{"formula": "tetragonal Nb2V", "sg": "#139", "xc": "r2SCAN+rVV10", "r2SCAN+rVV10 work of adhesion to MgO(001) [J m-2]": 0.78, "interfacial energy with MgO(001) (r2SCAN+rVV10) [J m-2]": 3.10, "r2SCAN+rVV10 wetting ratio with MgO(001)": 0.15}